First-principles data

With r²SCAN+rVV10 with HSE06 band edges, we obtain for the α-CaF2(110)/orthorhombic ScAlN2(010) [wurtzite (10-10)] heterointerface, coincidence cell 3 a hole barrier from CaF2 into ScAlN2 of -5.18 eV and an electron barrier from ScAlN2 into CaF2 of 0.106 eV. Calculations on Ga on In's site next to interstitial F in bixbyite In2O3 (space group Ia-3) with HSE06 (remark: Ga_In–F_i(+2) can rearrange into a lower defect; Ga_In–F_i can rearrange into a lower defect; shallow levels aren't counted) yield a most positive stable charge state of 2 e. With PET-OMat-S (machine-learned potential), we obtain for CrLi3H6 (space group C2/m, monoclinic) a bulk modulus K of 43 GPa. Calculations on C16H16FN3O4 (space group P-1, triclinic) with r²SCAN+rVV10 yield an electron effective mass along [100] of 2.7 m₀ and an electron effective mass at 11° from the normal to the ac plane of 24 m₀. Calculations on ordered Cs0.5Na0.5Br (space group P4/nmm, tetragonal) with r²SCAN+rVV10 yield an atomic volume of 37 Å³ per atom. With PET-OMat-S (machine-learned potential), we obtain for Fe3Ta2Hf (space group P4/mmm, tetragonal) (in the unit cell of NbTa2Fe3) an arithmetic mean of the Voigt and Reuss shear moduli of 69.89 GPa, an isotropic Young's modulus in the Voigt–Reuss–Hill (VRH) scheme of 188.2 GPa, an elastic tensor component C11 of 310.0 GPa, an elastic tensor component C12 of 152.7 GPa, an elastic tensor component C13 of 153.8 GPa and an elastic tensor component C33 of 296.0 GPa. With r²SCAN with HSE06 band edges, we obtain for N on O's site in Ca5ZnO6 (space group C2/m) (site 8j at 0.24 0.34 0.75) (remark: further charges may be stable) a 300 K emission peak width (FWHM) for capture of a CBM electron by the 0 charge state of 0.63 eV. Calculations on ordered Sc2Se0.5S2.5 (space group Cm, monoclinic) (temperature: 300) with Boltzmann equation in r²SCAN yield an average lattice thermal conductivity at room temperature from the Boltzmann transport equation with r2SCAN of 4.47 W/m-K, a lowest principal lattice thermal conductivity at room temperature from the phonon Boltzmann equation with r2SCAN force constants of 4.10 W/m-K, a highest-to-lowest directional ratio of lattice thermal conductivity κl at room temperature obtained by solving the BTE with r2SCAN force constants of 1.18, a mean phonon Γ/ω at room temperature (r2SCAN BTE) of 1.35 % and a proportion of κL due to wave-like phonon tunnelling at room temperature (Boltzmann equation, r2SCAN) of 4.56 %. With r²SCAN+SOC, we obtain for Sb2OSeS (space group C2/m, monoclinic) (remark: The undoped crystal's own electrons and holes change the coefficient by 10 μV/K or more up to 10¹⁸ per cm³ at 900 K, and the second set's often at heavier doping and lower temperature too. Those values hang on the gap, and on giving electrons and holes the same relaxation time. r2SCAN usually makes a gap too narrow. HSE06 gives these bands a gap of 1.57 eV) an undoped electrical conductivity over relaxation time along the best-conducting direction at 600 K of 0.00024 ×10¹⁸ per Ω m s, an undoped electrical conductivity over relaxation time along the best-conducting direction at 900 K of 0.022 ×10¹⁸ per Ω m s, an undoped σ/τ along the second-best conducting axis at 600 K of 3.2e-05 ×10¹⁸ per Ω m s, an undoped σ/τ along the second-best conducting axis at 900 K of 0.0029 ×10¹⁸ per Ω m s, a smallest principal value of intrinsic σ/τ at 600 K of 2.4e-05 ×10¹⁸ per Ω m s and a smallest principal value of intrinsic σ/τ at 900 K of 0.0020 ×10¹⁸ per Ω m s. With r²SCAN+rVV10 shifted to the HSE06 gap, we obtain for PaTl3Te4 (space group Cmmm, orthorhombic) a RI (long-wavelength limit) of 3.26, a high-frequency dielectric constant of 10.6, a refractive index at 589 nm of 3.74, a long-wavelength birefringence of 0.174, a birefringence value (Δn) at λ = 589 nm of 0.576 and an energy at which direct absorption first reaches 1 per micrometre of 1.18 eV. Calculations on ordered Mg0.25Cd0.75Te (010) (space group Amm2, orthorhombic) (MgCdTe2 termination above Cd2Te2, from the bulk band edges) with r²SCAN+rVV10 yield a surface EA of 4.1 eV. Calculations on crystalline Ni3Re on amorphous ZrO2 with 7 O/nm² between them with r²SCAN with HSE06 band edges (remark: a learned potential made the glass; doubtful) yield a p-type Schottky barrier of 2.695 eV. Calculations on SrAgBiTe3 (space group P21/m) with r²SCAN+rVV10 yield an elastic constant C44 of 15.3 GPa, an elastic constant C55 of 14.9 GPa, an elastic constant C66 of 33.5 GPa, an elastic constant C15 of -2.2 GPa, an elastic constant C25 of -0.7 GPa and an elastic constant C35 of -1.1 GPa. With r²SCAN+rVV10 with HSE06 band edges, we obtain for the cubic SnF3(100)/sulvanite-type Cu3TaTe4(100) heterointerface a hole barrier from SnF3 into Cu3TaTe4 of -3.12 eV and an electron barrier from Cu3TaTe4 into SnF3 of -0.786 eV. Calculations on CuLuS2 (space group Pnma, orthorhombic) with r²SCAN shifted to the HSE06 gap yield a RI (long-wavelength limit) of 2.60, a high-frequency dielectric constant of 6.74, a refractive index at 589 nm of 2.78, a long-wavelength birefringence of 0.115, a birefringence value (Δn) at λ = 589 nm of 0.165 and an Abbe number Vd of 10. Calculations on Ni5TiSc4 (space group P4/mmm, tetragonal) with SG4 yield an electronic density of states near the Fermi level (within about 0.2 eV) of 0.835 states/eV per atom.